{"formula": "AuAg2In", "sg": "I-4m2", "xc": "HSE", "formation energy [eV/atom]": -0.13}
{"formula": "Fr2RaNb2O7", "sg": "C2/m", "xc": "r²SCAN", "calculated bandgap [eV]": 2.77}
{"formula": "CaCeN2", "sg": "I41/amd", "xc": "r²SCAN", "occupation n_5d per Ce atom": 1.9, "occupied Ce 5d band center relative to the valence band maximum [eV]": -1.79, "occupation n_4f per Ce atom": 0.9, "occupied Ce 4f band center relative to the valence band maximum [eV]": -0.71, "occupation n_2p per N atom": 4.2, "occupied N 2p band center relative to the valence band maximum [eV]": -1.19}
{"formula": "interface between In(101) and wolframite-type MgWO4(010)", "xc": "r²SCAN+rVV10", "remark": "this method failed a lab check: a work of adhesion's change between two substrates", "work of separation [J/m^2]": 0.40, "work of adhesion Wad (at most 2γ_metal) [J/m^2]": 0.40, "equilibrium contact angle [°]": 103}
{"formula": "CaOBr2", "sg": "Cm", "xc": "r²SCAN with spin–orbit coupling", "VB spin splitting [meV]": 0.00, "valence-band spin-splitting coefficient α [eV Å]": 0.09, "conduction band spin-splitting energy [meV]": 0.00, "linear spin-splitting coefficient of the conduction band [eV Å]": 0.07}
{"formula": "C12H10BiCl3N2", "sg": "P-1", "xc": "r²SCAN+rVV10", "shortest H–C distance [Å]": 1.08, "shortest N–C distance [Å]": 1.34, "nearest-neighbour spacing d(C–C) [Å]": 1.35, "shortest N–Bi distance [Å]": 2.53, "shortest Bi–Cl distance [Å]": 2.56, "shortest H–Cl distance [Å]": 2.56}
{"formula": "Pd2Pt3B2", "sg": "C2/m", "xc": "r²SCAN", "density of states at the Fermi energy including spin-orbit interaction [per eV per atom]": 0.35}
{"formula": "CdTiTa", "sg": "P4/nmm", "xc": "MACE-MPA-0 (machine-learned potential)", "Hill-averaged shear modulus GH [GPa]": 28.55, "Hill Young's modulus EH [GPa]": 77.64, "single-crystal elastic constant C11 [GPa]": 119.8, "single-crystal elastic constant C12 [GPa]": 90.01, "single-crystal elastic constant C13 [GPa]": 84.23, "single-crystal elastic constant C33 [GPa]": 92.49}
{"formula": "MgCoAs", "sg": "Pnma", "xc": "r²SCAN", "mean atoms-in-molecules (AIM) basin volume for Mg [Å^3]": 5.7, "mean atoms-in-molecules (AIM) basin volume for Co [Å^3]": 14.6, "mean atoms-in-molecules (AIM) basin volume for As [Å^3]": 23.7}
{"formula": "Ti4AlC2S", "sg": "P-6m2", "xc": "HSE", "calculated bandgap [eV]": 0.00}
{"formula": "NaScMnCl6", "sg": "P312", "xc": "MACE-MPA-0 (machine-learned potential)", "remark": "doubtful: it relaxed to a cell whose proportions differ from the given one's by over 8%; without LO-TO splitting", "highest phonon wavenumber at q = 0 (without LO–TO splitting) [cm-1]": 254}
{"formula": "ordered MoSSe0.5Te0.5", "sg": "P3m1", "xc": "r²SCAN+rVV10", "lowest optical-branch frequency at the BZ center (negative for an imaginary mode) [cm-1]": 24.39}
{"formula": "Bi2TiO5", "sg": "Cmc21", "case": "start: r²SCAN, carriers: electrons", "xc": "G₀W₀@r²SCAN, with spin-orbit coupling where it matters, averaged at 300 K, over all directions", "average electron effective mass me* from G0W0 [m_e]": 0.55}
{"formula": "tetragonal PbO", "case": "ε_[100] = -1%, uniaxial", "xc": "rVV10", "E_strain [meV per atom]": 0.025, "uniaxial stress σ (positive in tension) [GPa]": -0.031}
{"formula": "Sr9Ni7O21", "sg": "R-3c", "case": "at 300 K", "xc": "r²SCAN+U", "a-axis lattice thermal conductivity [W/(m K)]": 1.4, "lattice thermal conductivity κl in the b direction [W/(m K)]": 1.4, "κph ∥ c [W/(m K)]": 1.6}
{"formula": "AuPdSb", "sg": "F-43m", "xc": "HSE", "lowest optical-branch frequency at the BZ center (negative for an imaginary mode) [cm-1]": 90.33}
{"formula": "KSrHg2Sb2", "sg": "P-3m1", "xc": "r²SCAN", "shear modulus G [GPa]": 10, "elastic modulus (E) [GPa]": 27}
{"formula": "C12H18O2S", "sg": "C2", "xc": "HSE", "calculated bandgap [eV]": 4.59}
{"formula": "TiSnGeO6", "sg": "P-31c", "case": "valence-band holes", "xc": "HSE06 with spin–orbit coupling", "thermoelectric power at 300 K and a carrier density of 1e+18 cm⁻³ [uV/K]": 682, "thermoelectric power at 300 K and a carrier density of 1e+19 cm⁻³ [uV/K]": 484, "thermoelectric power at 300 K and a carrier density of 1e+20 cm⁻³ [uV/K]": 285}
{"formula": "BaCdIn3", "sg": "I-4m2", "case": "ε_[100] = -2%, uniaxial", "xc": "SG4", "N(E) within ~0.2 eV of EF [states/eV per atom]": 0.317}
{"formula": "FrK2VO4", "sg": "I-42m", "xc": "r²SCAN+U", "mean atoms-in-molecules (AIM) basin volume for Fr [Å^3]": 38.8, "mean atoms-in-molecules (AIM) basin volume for K [Å^3]": 20.3, "mean atoms-in-molecules (AIM) basin volume for V [Å^3]": 7.8, "mean atoms-in-molecules (AIM) basin volume for O [Å^3]": 19.1}
{"formula": "Tl3Mn2ScSe6", "sg": "C2/m", "xc": "r²SCAN", "atomic volume [Å3/atom]": 24.7}
{"formula": "LiMo2O5(AsO4)", "sg": "Pmmn", "case": "electrons", "xc": "HSE06 with spin–orbit coupling", "peak thermoelectric power factor per relaxation time at 300 K [×10¹⁰ W/(m K² s)]": 13, "peak thermoelectric power factor per relaxation time at 600 K [×10¹⁰ W/(m K² s)]": 24, "peak thermoelectric power factor per relaxation time at 900 K [×10¹⁰ W/(m K² s)]": 32}
{"formula": "SrNiSb", "sg": "P-6m2", "xc": "r²SCAN+rVV10", "ε2^inter(0.5 eV)": 1.6, "ε2^inter(0.75 eV)": 32, "ε2^inter(1 eV)": 11, "ε2^inter(1.25 eV)": 11, "ε2^inter(1.5 eV)": 7.4, "ε2^inter(2 eV)": 8.2}